Simulation summary

| crystal | symmetry | functional | mean distance from S to its 2 nearest neighbours [Å] | mean distance from Se to its 2 nearest neighbours [Å] |
|---|---|---|---|---|
| Be2CdSeS2 | #9 | hybrid DFT (HSE06) | 2.146 | 2.206 |